Formula	Space group	System	Method	Remark	Result	experimental value
AcHI	R-3m, #166	-	r2SCAN+rVV10	-	imaginary dielectric function ε_2 (interband only) at 0.5 eV 4.1; imaginary dielectric function ε_2 (interband only) at 0.75 eV 4.5; imaginary dielectric function ε_2 (interband only) at 1 eV 3.8; imaginary dielectric function ε_2 (interband only) at 1.25 eV 3.5; imaginary dielectric function ε_2 (interband only) at 1.5 eV 5.0; imaginary dielectric function ε_2 (interband only) at 2 eV 14	-
GdNi2GeSi	I4mm, #107	-	r2SCAN	-	closest Ni–Si contact distance 2.28 Å; closest Ni–Ge contact distance 2.36 Å; closest Gd–Ge contact distance 3.09 Å	-
yttrium scandium antimonide (YScSb)	P4/nmm, #129	-	r2SCAN	-	electronic density of states near the Fermi level (within about 0.2 eV) 0.817 states/eV per atom; Hill-averaged shear modulus G_H 45.87 GPa; isotropic Young's modulus in the Voigt–Reuss–Hill (VRH) scheme 114.2 GPa; single-crystal elastic constant C11 119.2 GPa; single-crystal elastic constant C12 58.06 GPa; single-crystal elastic constant C13 39.97 GPa	-
strontium zirconium rhodium antimonide (Sr2ZrRh4Sb3)	P-4m2, #115	-	r2SCAN	-	single-crystal elastic constant C11 150 GPa; single-crystal elastic constant C12 73.7 GPa; single-crystal elastic constant C13 93.7 GPa; single-crystal elastic constant C33 153 GPa; single-crystal elastic constant C44 35.1 GPa; single-crystal elastic constant C66 49.3 GPa	-
copper tantalum sulfide (CuTaS3)	Pnma, #62	conduction-band electrons	HSE06 + spin-orbit coupling	-	300 K Seebeck coefficient when doped to 1e+18 carriers per cubic centimeter -628 μV K⁻¹; 300 K Seebeck coefficient when doped to 1e+19 carriers per cubic centimeter -430 μV K⁻¹; 300 K Seebeck coefficient when doped to 1e+20 carriers per cubic centimeter -236 μV K⁻¹; 300 K Seebeck coefficient when doped to 1e+21 carriers per cubic centimeter -57 μV K⁻¹	-
Ti2Bi intermetallic	I4/mmm, #139	at p = 4 GPa	r2SCAN	-	average volume per atom 20 A^3/atom	-
Zr2Cu2GeSiAs2	P-4m2	-	r2SCAN	-	single-crystal elastic constant C11 251 GPa; single-crystal elastic constant C12 74.9 GPa; single-crystal elastic constant C13 84.3 GPa; single-crystal elastic constant C33 185 GPa; single-crystal elastic constant C44 78.3 GPa; single-crystal elastic constant C66 99.8 GPa	-
Li4Rh2TlIn intermetallic	P-4m2, #115	-	r2SCAN	-	Rh 4d electron count per atom (filled states) 8.7; mean energy of the filled rhodium 4d states measured from the Fermi level -1.82 eV; Tl 6s electron count per atom (filled states) 1.4; mean energy of the filled thallium 6s states measured from the Fermi level -7.24 eV; Tl 6p electron count per atom (filled states) 2.4; mean energy of the filled thallium 6p states measured from the Fermi level -2.39 eV	-
calcium indium oxide (CaIn2O4)	Fd-3m, #227	Mg-on-In substitution (Mg_In)	r2SCAN with HSE06 band edges	further charges may be stable	number of singly occupied orbitals in the 0 charge state 1; number of singly occupied orbitals in the -1 charge state 0.00	-
Ga4PAsSb2	Cm, #8	shear strain of +2.25% between the [001] and [010] directions	PBEsol	doubtful: the k-mesh, or the interpolation on it, may be too coarse	electronic density of states near the Fermi level (within about 0.2 eV) 0.032 states/eV per atom	-
Rb2ScPaS4	P2/m	-	r2SCAN+rVV10	-	net magnetic moment μ 0.0 μ_B/atom	-
Sc2Pt4Al3 intermetallic	Cmce, #64	-	r2SCAN	-	theoretical VBM–CBM gap 0.0 eV	-
tantalum gold zinc carbide (Ta4AuZnC2)	P-6m2, #187	-	r2SCAN	-	average QTAIM charge of Ta 1.46 e; average QTAIM charge of Au -1.11 e; average QTAIM charge of Zn -0.61 e; average QTAIM charge of C -2.07 e	-
sodium gadolinium titanium oxide (NaGdTiO4)	Pbcm, #57	-	r2SCAN	-	maximum local magnetic moment 6.83 μB; μ_0M 0.00 T; ferromagnetic stabilization energy relative to the lowest competing magnetic order -3 meV per magnetic atom	-
TiNb3(PO4)6	P1, #1	-	r2SCAN+U	-	Ti 3d electron count per atom (filled states) 2.0; occupied Ti 3d band center relative to the valence band maximum -3.73 eV; Nb 4d electron count per atom (filled states) 2.5; occupied Nb 4d band center relative to the valence band maximum -7.51 eV; P 3p electron count per atom (filled states) 1.0; occupied P 3p band center relative to the valence band maximum -8.14 eV	-
FeTaO4	Cmm2	-	r2SCAN+U	-	μ_0M 0.29 T	-
yttrium manganese selenide (Y2MnSe4)	Fd-3m, #227	-	r2SCAN+rVV10	without LO-TO splitting	highest optical phonon frequency at Γ 238 cm^-1	-
SrBeSbH	P3m1, #156	-	DD-PBE0	-	theoretical VBM–CBM gap 2.0 eV	-
iron zirconium bromide (FeZrBr6)	C2/c, #15	-	r2SCAN+U+rVV10	-	hull distance 0.0 meV atom⁻¹; ρ_calc 4.43 g/cm³	-
rock-salt VN	Fm-3m	-	revPBE+D3	-	lattice constant a 4.059 Å	a = 4.13 Å (B1 (rock-salt), approximate composition)
cadmium beryllium telluride (Cd4BeTe5)	R3m, #160	-	HSE06	-	theoretical VBM–CBM gap 1.8 eV	-
NbIrCuPt intermetallic	Pmmm, #47	-	PBEsol	-	lowest ω_opt(Γ) (< 0 if imaginary) 83.27 cm^-1	-
Sc3Ni2Cd intermetallic	P4/mmm, #123	-	PBEsol	-	ρ_calc 5.881 g/cm³; average nearest-neighbour interatomic distance 2.757 Å; lattice constant a 3.148 Å; c 10.39 Å; average distance from the Cd site to its 14 nearest neighbors 3.168 Å	-
Pd6In2Bi	P-62m	-	r2SCAN	-	unscreened free-electron (Drude) plasma energy 5.00 eV; first (lowest) plasmon energy 10.99 eV; plasmonic quality factor −ε_1/ε_2 at 633 nm 0.31; total solar absorptance of an opaque surface 36 %; daylight transmittance of a 10 nm film 28 %; energy width ΔE of the hyperbolic window 0.00 eV	-